Computed values

* BeHg₂PbS₄ (P4̄2m): sX-LDA strong-absorption onset (α = 10 μm⁻¹) 2.051 eV, reflectivity at 589 nm 29.86 %, RI at 589 nm 3.299, optical constant k at λ = 589 nm 0.576, RI at 193 nm 1.791, optical constant k at λ = 193 nm 1.436
* Ni₁₂Al₃Ge (P4/mmm): r²SCAN mean net atomic charge of Ni from Bader analysis -0.53 e, mean net atomic charge of Al from Bader analysis 2.05 e, mean net atomic charge of Ge from Bader analysis 0.22 e
* bismuthinite (Bi₂S₃) (Pnma), Zr_Bi, site 4c at 0.01 0.25 0.17: HSE06 (remark: further charges may be stable) E(2+/+) - E_VBM 0.18 eV, E_CBM - E(2+/+) 1.80 eV, E(+/-) - E_VBM 1.95 eV, E_CBM - E(+/-) 0.04 eV
* Ga₅P₃Se₃ (Pmm2): r²SCAN stiffness matrix element C11 135 GPa, stiffness matrix element C12 14.6 GPa, stiffness matrix element C13 39.5 GPa, stiffness matrix element C22 123 GPa, stiffness matrix element C23 38.1 GPa, stiffness matrix element C33 95.0 GPa
* FePdAgAu (P4mm): r²SCAN CIE L* 82, CIELAB a* (+ red, − green) -1, CIE b* 3, CIELAB chroma 3
* Y₃(SeO₃)₄F (P6₃): r2SCAN shifted to the HSE06 gap refractive index in the long-wavelength limit 1.78, high-frequency dielectric constant ε_∞ 3.18, RI at 589 nm 1.81, birefringence in the long-wavelength limit 0.027, Δn at 589 nm 0.028, Abbe's number 43
* BaAu₂O₄ (I4₁/a): r²SCAN (remark: without LO-TO splitting) maximum zone-center phonon frequency (no LO-TO splitting) 625 cm⁻¹
* La₄SiBiN (Cmcm): r2SCAN+rVV10 V/N 28.9 Å³/atom
* LaYCu₂O₂S₂ (P4mm): r²SCAN La phonon band center 141 cm⁻¹, Y phonon band center 173 cm⁻¹, Cu phonon band center 88 cm⁻¹, O phonon band center 416 cm⁻¹, S phonon band center 220 cm⁻¹
* Ca3Ga3Ge2 (Cmcm): r²SCAN bulk resistivity times mean free path along the axis where the product is largest 63.6 ×10⁻¹⁶ Ω m²
* SrAuScSe₃ (P2₁/m): HSE06 + SOC electrical conductivity per relaxation time σ/τ of the undoped material in its most conductive direction at 300 K 0.00016 ×10¹⁸ per Ω m s, electrical conductivity per relaxation time σ/τ of the undoped material in its most conductive direction at 600 K 0.059 ×10¹⁸ per Ω m s, electrical conductivity per relaxation time σ/τ of the undoped material in its most conductive direction at 900 K 0.52 ×10¹⁸ per Ω m s, σ_2/τ (undoped, 300 K) 8.5e-05 ×10¹⁸ per Ω m s, σ_2/τ (undoped, 600 K) 0.036 ×10¹⁸ per Ω m s, σ_2/τ (undoped, 900 K) 0.34 ×10¹⁸ per Ω m s
* Na₃NbO₄ (C2/m): r²SCAN electron mass in a direction 10° away from the perpendicular to the b–c plane 1.9 m_0, electron effective mass along [010] 3.7 m_0, electron effective mass at 10° from the c axis 13 m_0
* LaNiAu (P2₁/c): r²SCAN occupation n_5d per La atom 2.3, barycentre of the filled part of the La 5d band referenced to the Fermi energy -2.58 eV, occupation n_4f per La atom 0.2, barycentre of the filled part of the La 4f band referenced to the Fermi energy -2.02 eV, occupation n_3d per Ni atom 8.9, barycentre of the filled part of the Ni 3d band referenced to the Fermi energy -1.64 eV
* monolayer SnO on TaS2: r2SCAN+rVV10 with HSE06 band edges (remark: this method failed a lab check: a barrier's change between two contacts, against spectra) E_c − E_F at the interface 3.27 eV, E_F − E_v at the interface 0.719 eV
* Dy₃Si₂O₆Cl₅ (C2/m): r2SCAN shifted to the HSE06 gap (remark: 4f levels left out) photon energy hν at the 1 per micron onset of direct absorption 6.48 eV, theoretical blueshift of the absorption onset from the bandgap 0.26 eV, photon energy hν at the 10 per micron onset of direct absorption 6.80 eV, α_direct at λ = 589 nm 0.00 per μm, ideal solar cell efficiency η (thickness L = 0.5 μm, direct absorption) 0.0 %
* La10Sn3Te3 (P-62m): r²SCAN total spin moment (SOC included) 3.42 μB per formula unit
* Ba₄AsPBr₂ (P2/m): r2SCAN+rVV10 occupation n_5p per Ba atom 6.0, occupied Ba 5p band center relative to the valence band maximum -12.86 eV, occupation n_4s per As atom 1.8, occupied As 4s band center relative to the valence band maximum -8.27 eV, occupation n_4p per As atom 5.0, occupied As 4p band center relative to the valence band maximum -0.34 eV
* Hf2RhGe (P21/m): r²SCAN optical dielectric constant (real part, 633 nm) 2.6, imaginary part of the relative permittivity at 633 nm 18
* film of Au₂Bi on AlGaN₂(101̄0): r2SCAN with HSE06 band edges (remark: this method failed its lab check) E_c − E_F at the interface 1.95 eV, E_F − E_v at the interface 2.23 eV
* CoCrZrO5 (P21/c): r2SCAN+U maximum on-site magnetic moment 2.39 Bohr magnetons, magnetic energy difference ΔE = E_other − E_FM (lowest-energy other order) -40 meV per magnetic atom
* GeSi₄C₅ (I4̄): r²SCAN (remark: doubtful) electron band mass 0.29 m_0
* RbMo6Se7 (R-3): r²SCAN (remark: metallic, and in good metals electrons carry most of the heat) K/μ 2.43, longitudinal elastic wave velocity (v_l) 2.98 km/s, transverse sound velocity 1.54 km/s, average sound velocity 1.72 km/s, T_Debye 178 K, κ_ph,min 0.40 W/(m·K)
* BaCaGe (Pnma): r2SCAN + SOC (remark: The undoped crystal's own electrons and holes change the coefficient by 10 μV/K or more up to 10¹⁹ per cm³ at 600 K and up to 10²⁰ at 900 K, and the second set's often at heavier doping and lower temperature too. Those values, of which some even have their sign reversed, hang on the gap, and on giving electrons and holes the same relaxation time. r2SCAN usually makes a gap too narrow. HSE06 gives these bands a gap of 0.68 eV) undoped a-axis Seebeck coefficient at 300 K -174 uV/K, thermoelectric power of the undoped crystal parallel to the b axis at 300 K -352 uV/K, thermoelectric power of the undoped crystal parallel to the b axis at 600 K -242 uV/K, thermoelectric power of the undoped crystal parallel to the b axis at 900 K -195 uV/K
* Mg₂CdZn₃O₆ (P3m1): mTASK electron band mass 0.33 m_0